Calculated properties

r²SCAN+rVV10 run on a-C47Si46H7 (mass density 2.672 g cm⁻³) (remark: a learned potential made the glass) finished: Born effective charge averaged over C atoms = -2.53 e, Born effective charge averaged over H atoms = -0.32 e, Born effective charge averaged over Si atoms = 2.63 e
r²SCAN+rVV10 run on amorphous B42C41Si10H7 at 2.721 g/cm³ (remark: a learned potential made the glass; the glass is under strong stress) finished: Born effective charge averaged over B atoms = 1.49 e, Born effective charge averaged over C atoms = -2.23 e, Born effective charge averaged over H atoms = -0.07 e, Born effective charge averaged over Si atoms = 2.93 e
r²SCAN+rVV10 run on a-Zr0.47Al0.31Hf0.11Y0.11O0.804N0.658 (remark: a learned potential made the glass) finished: Born effective charge averaged over Al atoms = 2.85 e, Born effective charge averaged over Hf atoms = 4.71 e, Born effective charge averaged over N atoms = -3.10 e, Born effective charge averaged over O atoms = -2.54 e, Born effective charge averaged over Y atoms = 3.90 e, Born effective charge averaged over Zr atoms = 4.79 e
r²SCAN+rVV10 run on amorphous Si81N12O7 at 2.475 g/cm³ (remark: a learned potential made the glass) finished: Born effective charge averaged over N atoms = -3.45 e, Born effective charge averaged over O atoms = -2.55 e, Born effective charge averaged over Si atoms = 0.73 e
r²SCAN+rVV10 run on amorphous La58Hf42 oxide (remark: a learned potential made the glass) finished: Born effective charge averaged over Hf atoms = 4.77 e, Born effective charge averaged over La atoms = 4.15 e, Born effective charge averaged over O atoms = -2.57 e
r²SCAN+rVV10 run on amorphous Si73Ca16Al11 oxide (remark: a learned potential made the glass) finished: Born effective charge averaged over Al atoms = 2.64 e, Born effective charge averaged over Ca atoms = 2.33 e, Born effective charge averaged over O atoms = -1.66 e, Born effective charge averaged over Si atoms = 3.15 e
r²SCAN+rVV10 run on amorphous Ti84Zr16 oxide (remark: a learned potential made the glass) finished: Born effective charge averaged over O atoms = -2.68 e, Born effective charge averaged over Ti atoms = 5.30 e, Born effective charge averaged over Zr atoms = 5.62 e
r²SCAN+rVV10 run on amorphous 66SnO2–34ZnO (mol%) (remark: a learned potential made the glass) finished: Born effective charge averaged over O atoms = -2.07 e, Born effective charge averaged over Sn atoms = 4.06 e, Born effective charge averaged over Zn atoms = 2.23 e
r²SCAN+rVV10 run on amorphous Si46N34C20 at 2.993 g/cm³ (remark: a learned potential made the glass) finished: Born effective charge averaged over C atoms = -2.42 e, Born effective charge averaged over N atoms = -2.75 e, Born effective charge averaged over Si atoms = 3.08 e
r²SCAN+rVV10 run on amorphous Si49C23N19H9 at 2.643 g/cm³ (remark: a learned potential made the glass) finished: Born effective charge averaged over C atoms = -2.60 e, Born effective charge averaged over H atoms = -0.43 e, Born effective charge averaged over N atoms = -2.98 e, Born effective charge averaged over Si atoms = 2.46 e
r²SCAN+rVV10 run on amorphous 36.1La2O3–54.4ZrO2–9.5GeO2 (mol%) (remark: a learned potential made the glass) finished: Born effective charge averaged over Ge atoms = 3.47 e, Born effective charge averaged over La atoms = 4.17 e, Born effective charge averaged over O atoms = -2.55 e, Born effective charge averaged over Zr atoms = 4.95 e
r²SCAN+rVV10 run on amorphous Ti68Nb18Al14 oxide (remark: a learned potential made the glass) finished: Born effective charge averaged over Al atoms = 3.48 e, Born effective charge averaged over Nb atoms = 6.28 e, Born effective charge averaged over O atoms = -2.54 e, Born effective charge averaged over Ti atoms = 5.18 e